Within r2SCAN meta-GGA, Rh3AgZn4 (P4/mmm) is found to have an energy above the convex hull of 26 meV/atom, an atomisation energy per atom of 3.51 eV/atom, a density of states at the Fermi level of 0.36 per eV per atom, a band-structure Sommerfeld coefficient γ_band of 6.72 mJ/(mol K²) and a ρ_calc of 10.18 g cm⁻³.

Within r2SCAN meta-GGA, delta-zinc dicyanoaurate(I) (ZnAu2(CN)4) is found to have a molar heat capacity at constant volume at 50 K of 67 J/(mol K), a molar heat capacity at constant volume at 100 K of 116 J/(mol K), a molar heat capacity at constant volume at 200 K of 176 J/(mol K), a molar heat capacity at constant volume at 298 K of 205 J/(mol K), a molar heat capacity at constant volume at 600 K of 235 J/(mol K) and a molar heat capacity at constant volume at 1000 K of 252 J/(mol K).